PBEsol predicts that PdAu (space group Pmma, no. 51) has a bulk modulus B<sub>0</sub> of 189 GPa.
r2SCAN predicts that CoSn3 (space group I41/acd) has an elastic tensor component C<sub>11</sub> of 147 GPa, an elastic tensor component C<sub>12</sub> of 29.2 GPa, an elastic tensor component C<sub>44</sub> of 42.0 GPa and an elastic tensor component C<sub>66</sub> of 46.6 GPa.
r2SCAN predicts that AmAgZnP<sub>2</sub> (space group P3m1, no. 156) has a mean ε2 over 800–2500 nm (interband only, no Drude term) of 7.2.
DD-RSH-CAM predicts that interstitial H in BaSr3F8 (space group Pm-3m) has a (-1/+1) charge transition level above the VBM of 8.43 eV and a (-1/+1) charge transition level below the CBM of 4.05 eV.
r²SCAN+rVV10 predicts that F-43m BN(110) on Fm-3m Al(110) (remark: this method missed its lab check) has a total (electronic + ionic) out-of-plane dielectric constant of the film of 7.14.
r2SCAN predicts that Zr<sub>3</sub>NiIr<sub>2</sub>Zn<sub>2</sub>In (space group Amm2, no. 38) has a modulus of rigidity (G) of 55.6 GPa, a modulus of elasticity in tension of 149 GPa, a Poisson's ratio of 0.34, a density of 10.3 g/cm³, an incompressibility K of 152 GPa and an elastic anisotropy (universal index) of 1.2.
HSE06 predicts that Mg<sub>3</sub>FeSi<sub>2</sub>O<sub>8</sub> (space group Pmc2<sub>1</sub>, no. 26) has a calculated minimum direct band gap of 3.73 eV.
r2SCAN gives Mg3ZnSe4 (space group P-43m) a κ<sub>L</sub> along the highest-κ direction at 300 K (r2SCAN, BTE) of 16.23 W/m-K.
HSE06 predicts that Na<sub>2</sub>LiRh<sub>3</sub>S<sub>6</sub> (space group R-3, no. 148) has a bulk modulus B<sub>0</sub> of 76 GPa.
PET-OMAD-S (machine-learned potential) predicts that Ir<sub>2</sub>CuAl (space group P4/mmm, no. 123) has a formation enthalpy of -0.3 eV per atom.
r²SCAN+rVV10 with HSE06 band edges gives MoB<sub>2</sub>(10-14)/BaCu<sub>2</sub>Se<sub>2</sub>(100) (remark: this method failed a lab check: a barrier's change between two metals on one substrate) a Schottky barrier height for electrons of 1.13 eV and a Schottky barrier height for holes of 0.558 eV.
a fit to the RPA's screening (on r²SCAN's bands) gives NaGaTe2 (space group I4/mcm, tetragonal) a range-separation parameter μ of 1.14 Å⁻¹.
r2SCAN gives SrPd (space group Cmcm, no. 63) a formation enthalpy of -0.6 eV per atom.
r2SCAN gives a neutral Al vacancy (next to 2 Al, 2 Cu, 4 Pt and 2 Ti) in TiPt2CuAl2 (space group P2/m) (36-atom cell, from the pure elements) a ΔE<sub>f</sub> of 2.2 eV.
r²SCAN+rVV10 with HSE06 band edges predicts that a N-on-Se substitution in ordered CdTe<sub>0.25</sub>Se<sub>0.75</sub> (space group P-43m, no. 215) (remark: further charges may be stable) has a number of unpaired electrons (q = 0) of 1 and a number of unpaired electrons (q = -1) of 0.00.
HSE06 gives a Nb-on-Zr substitution in Ag<sub>2</sub>Zr(SeO<sub>3</sub>)<sub>2</sub>F<sub>2</sub> (space group Cmce, no. 64) a (0/+1) charge transition level above the VBM of 1.95 eV, a (0/+1) charge transition level below the CBM of 1.80 eV, a (-1/0) charge transition level above the VBM of 2.81 eV and a (-1/0) charge transition level below the CBM of 0.95 eV.
r²SCAN+rVV10 predicts that SbTe<sub>3</sub> (space group P4/mmm, no. 123) has a real relative permittivity (n² − k²) at 633 nm of -33 and an imaginary dielectric function ε<sub>2</sub>(633 nm) of 5.4.
r²SCAN+rVV10 predicts that K<sub>2</sub>Mn<sub>2</sub>C<sub>12</sub>O<sub>12</sub>·2H<sub>2</sub>O (space group P2<sub>1</sub>/c, no. 14) has a modulus of rigidity (G) of 16.2 GPa, a modulus of elasticity in tension of 43.2 GPa, a Poisson's ratio of 0.33, a density of 2.52 g/cm³, an incompressibility K of 39.8 GPa and an elastic anisotropy (universal index) of 1.7.
r2SCAN predicts that AgPaV<sub>2</sub>O<sub>8</sub> (space group P-3m1, no. 164) has a valence-band separation E<sub>v1</sub> − E<sub>v2</sub> of 0.00 eV.
r²SCAN+U predicts that monoclinic ilvaite CaFe<sub>3</sub>Si<sub>2</sub>O<sub>8</sub>(OH) has an elastic tensor component C<sub>44</sub> of 68.3 GPa, an elastic tensor component C<sub>55</sub> of 56.5 GPa, an elastic tensor component C<sub>66</sub> of 62.9 GPa, an elastic tensor component C<sub>15</sub> of 6.9 GPa, an elastic tensor component C<sub>25</sub> of 1.0 GPa and an elastic tensor component C<sub>35</sub> of -0.7 GPa.
r²SCAN+U gives K<sub>5</sub>PuO<sub>5</sub> (space group C2/c, no. 15) an energy above the convex hull of 0.0 meV/atom and a density of 3.96 g/cm³.
MS2 gives TiCu<sub>2</sub>Al (space group Fm-3m, no. 225) a formation enthalpy of -0.3 eV per atom.
r²SCAN+rVV10 predicts that the CuAu(101)–Ni<sub>2</sub>B(112) interface has an ideal work of separation of 3.12 J/m2, a work of adhesion (limited to the metal's work of cohesion) of 2.81 J/m2, a contact angle of 0 ° and an interface spacing of 1.60 Å.
r²SCAN with HSE06 band edges predicts that Fe on Mg's site in Mg2HgCdS4 (space group I-42m) (in the growth that favours it most) (remark: further charges may be stable) has a defect formation energy of the +1 charge state for E<sub>F</sub> at the valence band edge of -1.15 eV, a defect formation energy of the 0 charge state for E<sub>F</sub> at the valence band edge of 0.29 eV and a defect formation energy of the -1 charge state for E<sub>F</sub> at the valence band edge of 3.21 eV.